orthorhombic YNi$_2$In$_5$ (Immm); r²SCAN; plasma frequency: 4.55 eV; rms Fermi velocity: 6.97 ×10⁵ m/s; resistivity times mean free path: 17.5 ×10⁻¹⁶ Ω m²; lowest plasma frequency: 4.09 eV; highest plasma frequency: 4.88 eV; resistivity times mean free path along best axis: 15.9 ×10⁻¹⁶ Ω m²